Calculated properties

Crystal, Symmetry, Case, Functional, Remark, Result
LaIn, Cmcm, -, r2SCAN, -, mean Bader charge (La) 1.10 e; mean Bader charge (In) -1.10 e
Ti7B10N2, R-3m, -, r2SCAN, -, volume 8.7 Å³/atom
ordered ZnTe0.25Se0.75, R3m, "antisite Te on the Zn sublattice, site 3a at 0 0 0.49, in the growth that favours it most", r2SCAN+rVV10 with HSE06 band edges, further charges may be stable, formation energy with Fermi level at valence band top (charge +2) 2.69 eV; formation energy with Fermi level at valence band top (charge +1) 2.31 eV; formation energy with Fermi level at valence band top (charge 0) 2.36 eV; formation energy with Fermi level at valence band top (charge -1) 3.42 eV; formation energy with Fermi level at valence band top (charge -2) 4.76 eV
Ag6Au5Sb, Immm, -, r2SCAN, -, reflectance (450 nm) 66 %; reflectance (550 nm) 75 %; reflectance (633 nm) 77 %; reflectance (650 nm) 77 %
Ni3Ti-type TiPd3, -, -, r2SCAN, -, vibrational free energy (50 K) 29 meV/atom; vibrational free energy (100 K) 25 meV/atom; vibrational free energy (200 K) 6 meV/atom; vibrational free energy (298 K) -24 meV/atom; vibrational free energy (600 K) -160 meV/atom; vibrational free energy (1000 K) -400 meV/atom
trirutile-type nickel tantalate, -, on the r2SCAN+U structure, r2SCAN0, -, calculated band gap 5.53 eV
Rh3Sn7, Im-3m, "neutral Rh monovacancy, 40-atom cell", HSE06, -, density of states within about 0.4 eV of the Fermi level 0.344 states/eV per atom
B19 WIr, -, -2.25% biaxial strain in the (010) plane, HSE06, -, "density of states within about 0.2 eV of the Fermi level 0.442 states/eV per atom; mean Fermi velocity 6.704 10⁵ m/s; energy relative to the unstrained cell 39.49 meV/atom; mean in-plane stress, positive in tension -19.60 GPa"
Na14Zn2S9, P-3, -, r2SCAN, -, energy above hull 20 meV/atom; cohesive energy 3.02 eV/atom; density 2.14 g/cm³
Ti4Fe2Ga5, P2/m, -, r2SCAN, -, mean field temperature 502 K; Curie Weiss temperature 502 K; magnon bandwidth 348 meV
BiScUO6, P-31c, "Bi 4f core level, reference: bismuth, in space group 166", r2SCAN, -, binding energy from the valence band top 157.53 eV; binding energy shift 0.53 eV; initial state part of the shift -0.67 eV; screening part of the shift 1.20 eV
BaMgAg2Au, Imm2, -, HISS, -, volume 25.7 Å³/atom